Task: estimate the r2SCAN result for magnesium dimolybdate (P2_1/c).
Answer: band gap pressure coefficient -28.2 meV/GPa, calculated dE_g/d ln V 0.71 eV, calculated V(∂Eg^dir/∂V) 0.79 eV and bulk modulus B 25.1 GPa

Task: estimate the r2SCAN+rVV10 result for KNaCe2S4 (Imma).
Answer: mean Bader charge on potassium atoms 0.79 e, mean Bader charge on sodium atoms 0.88 e, mean Bader charge on cerium atoms 1.88 e and mean Bader charge on sulfur atoms -1.36 e

Q: What does r2SCAN give for MgZnS2 (P-4m2)?
A: The largest linear electro-optic coefficient is 0.95 pm/V, the maximum electro-optic figure of merit n³r is 9.23 pm/V and the maximum n³r/ε with ε along the applied field is 1.28 pm/V.

Task: estimate the r2SCAN result for MgPdCuGa (F-43m).
Answer: plasma frequency 8.33 eV, root-mean-square Fermi velocity 11.6 ×10⁵ m/s and bulk resistivity × electron mean free path 8.25 ×10⁻¹⁶ Ω m²

Task: estimate the PBEsol result for cadmium metaniobate (C2/m) (biaxially strained by -2.4% in the (001) plane).
Answer: strong-absorption onset (α = 10 μm⁻¹) 4.178 eV, reflectance at 589 nm 15.70 %, index of refraction n for 589 nm light 2.313, extinction coefficient at 589 nm 0.000, index of refraction n for 193 nm light 1.916 and extinction coefficient at 193 nm 1.371

Task: estimate the PET-MAD-S 1.6 (machine-learned potential) result for Al2LaPtGa (I4mm).
Answer: heat of formation -0.99 eV atom⁻¹

Q: What does r2SCAN+rVV10 with HSE06 band edges give for a missing Se atom in lanthanum diselenide (P2_1/c) (Wyckoff 4e, fractional coordinates (0.5, 0.68, 0.38), defect formation energy minimized over allowed chemical potentials) (remark: further charges may be stable)?
A: The formation energy with the Fermi level at midgap is -0.09 eV.

Task: estimate the optPBE-vdW result for Ge substituting for O (site 1 of 4) in Sr3Sn2O7 (Cmcm) (1 in 14).
Answer: calculated E_gap (HOMO-LUMO) 0.134 eV

Task: estimate the HSE06 result for double perovskite NaLa2TaO6 ([100] axis strained by +3%, remaining dimensions unchanged).
Answer: calculated Eg^dir 5.850 eV

Task: estimate the r2SCAN result for La4AgS7 (C2/m).
Answer: atomic volume 25.3 A^3/atom

Q: What does r2SCAN+rVV10 with HSE06 band edges give for BAs(111)B/InSiTe3(0001)?
A: The conduction band offset (film relative to the substrate) is 1.06 eV.

Q: What does r2SCAN give for InMo6Se8 Chevrel phase?
A: The unscreened intraband plasma energy is 1.43 eV, the minimum Drude plasma frequency over polarization directions is 1.38 eV, the ħω of the lowest plasmon is 21.56 eV, the fraction of incident sunlight absorbed by an opaque specimen is 61 %, the daylight transmission at 10 nm thickness is 32 % and the spectral width of the indefinite-permittivity range is 0.00 eV.

Q: What does r2SCAN+U give for PbInPuBr6 (P-31c)?
A: The magnetic moment per atom is 0.56 Bohr magnetons per atom.

Task: estimate the r2SCAN result for Mg2HfZr (P4mm).
Answer: spectral width of the indefinite-permittivity range 0.00 eV and interband ε2 averaged over 800–2500 nm 37

Q: What does HSE06+SOC give for hole transport in Sr4BiNTe (I4mm)?
A: The maximum power factor divided by relaxation time at 300 K with a Seebeck coefficient magnitude of at least 100 μV/K is 2.9 ×10¹⁰ W/(m K² s) and the maximum power factor divided by relaxation time at 600 K with a Seebeck coefficient magnitude of at least 100 μV/K is 12 ×10¹⁰ W/(m K² s).

Q: What does r2SCAN give for Sc3SbP (Pmmn)?
A: The 11 component of the elastic stiffness tensor in Voigt notation is 149 GPa, the 12 component of the elastic stiffness tensor in Voigt notation is 57.6 GPa, the 13 component of the elastic stiffness tensor in Voigt notation is 62.6 GPa, the 22 component of the elastic stiffness tensor in Voigt notation is 160 GPa, the 23 component of the elastic stiffness tensor in Voigt notation is 39.5 GPa and the 33 component of the elastic stiffness tensor in Voigt notation is 132 GPa.

Task: estimate the r2SCAN+rVV10 result for ScRh3(110) on a Bi2Te3(0001) substrate.
Answer: minimum atom–atom distance between film and substrate 2.54 Å

Task: estimate the r2SCAN+SOC result for Ag2Ga2TeSe3 (C2) (remark: The undoped crystal's own electrons and holes change the coefficient by 10 μV/K or more up to 10¹⁸ per cm³ at 900 K, and the second set's often at heavier doping and lower temperature too. Those values hang on the gap, and on giving electrons and holes the same relaxation time. r2SCAN usually makes a gap too narrow. HSE06 gives these bands a gap of 1.29 eV).
Answer: undoped Seebeck coefficient at 600 K in the density-of-states scattering model -657 μV K⁻¹ and undoped Seebeck coefficient at 900 K in the density-of-states scattering model -428 μV K⁻¹

Task: estimate the r2SCAN result for a random alloy of MnCo0.5Ni0.5Si (Pnma).
Answer: atomic volume 11.9 A^3/atom

Q: What does r2SCAN+rVV10 shifted to the HSE06 gap give for PbScInCl6 (P312)?
A: The photon energy hν at the 1 per micron onset of direct absorption is 3.89 eV, the calculated onset–gap separation (E_onset − E_gap) is 0.08 eV, the photon energy hν at the 10 per micron onset of direct absorption is 4.03 eV, the direct optical absorption coefficient α at λ = 589 nm is 0.00 per μm and the photovoltaic efficiency limit of a 0.5 μm film from direct optical transitions is 0.1 %.

Q: What does r2SCAN+rVV10 give for melt-quenched amorphous Hf–La–Si–O (25.4 at.% Hf, 5.8 at.% La, 3.1 at.% Si and 65.7 at.% O) (remark: a learned potential made the glass; this method failed its lab check; its conductivities tend to be low)?
A: The thermal conductivity (Allen-Feldman, 300 K) is 0.776 W/(m·K) and the 300 K thermal diffusivity is 0.323 mm²/s.

Q: What does r2SCAN give for the 119Sn Mössbauer parameters of dolomite-type BaSn(BO3)2?
A: The δIS (Sn, rel. to CaSnO3 or SnO2) is -0.10 mm/s, the Sn Mössbauer ΔEQ is -0.08 mm/s, the electric field gradient Vzz at Sn is 1.02 ×10²¹ V/m² and the asymmetry parameter of the electric field gradient at Sn is 0.00.

Q: What does r2SCAN give for the (100) surface of Rb2ZrMo3O12 (C2/c) (ending in O over O and Rb, from the bulk band edges)?
A: The surface electron affinity (EA) is 3.35 eV.

Q: What does PET-OMAD-S+D3(BJ) (machine-learned potential) give for KScS2 (P-3m1)?
A: The minimum optical phonon frequency ω_min at the Γ point (imaginary modes negative) is 107.7 1/cm.

Task: estimate the r2SCAN+U result for CuPdP2O7 (C2/c).
Answer: heat of formation -1.83 eV atom⁻¹

Task: estimate the r2SCAN result for Mg3Rh (P6_3cm).
Answer: Mg–Rh nearest-neighbor distance 2.65 Å

Q: What does r2SCAN give for Au7InAl2 (I4/mmm)?
A: The modulus of rigidity is 23.5 GPa, the elastic modulus is 66.1 GPa, the Poisson ratio (ν) is 0.41, the density is 14 g/cm³, the bulk modulus B is 121 GPa and the universal anisotropy index (5G_V/GR + KV/KR − 6) is 2.8.

Q: What does r2SCANh give for Cu16Ga15AlTe16S16 (P1)?
A: The calculated band-gap energy is 1.65 eV.

Q: What does r2SCAN give for Ti2FeCo3 (R-3m)?
A: The reflectance at 450 nm is 56 %, the reflectance at 550 nm is 56 %, the reflectance at 633 nm is 62 % and the reflectance at 650 nm is 62 %.

Task: estimate the PET-OMat-S (machine-learned potential) result for Pr2Ag2ZnHgGa4 (C222).
Answer: incompressibility 72 GPa

Task: estimate the r2SCAN result for La2Pt6As (C2/m).
Answer: CIELAB lightness 77, redness (a*) 1, CIE 1976 b* coordinate 5 and C*ab 5

Q: What does r2SCAN give for Ti5Ni4Ir (P4/mmm)?
A: The mean Bader charge on titanium atoms is 1.36 e, the mean Bader charge on nickel atoms is -1.30 e and the mean Bader charge on iridium atoms is -1.60 e.